Calculated properties

We ran r2SCAN+rVV10 on bilayer CaPSe3 and found that its normal stiffness is 37.6 GPa/nm, its shear stiffness is 13.8 GPa/nm and its gap between the layers' outermost nuclei is 3.22 Å.
When a stack of two ZrSiTe monolayers is calculated with r2SCAN+rVV10, the normal stiffness is 38.8 GPa/nm, the shear stiffness is 38.2 GPa/nm and the gap between the layers' outermost nuclei is 2.960 Å.
When bilayer NiI2 is calculated with r2SCAN+rVV10 (remark: this method failed a lab check: normal stiffness), the normal stiffness is 40.1 GPa/nm.
When two-layer In$_2$Te$_5$ (bulk space group 15) is calculated with r2SCAN+rVV10, the normal stiffness is 39.2 GPa/nm, the shear stiffness is 11.1 GPa/nm and the gap between the layers' outermost nuclei is 2.646 Å.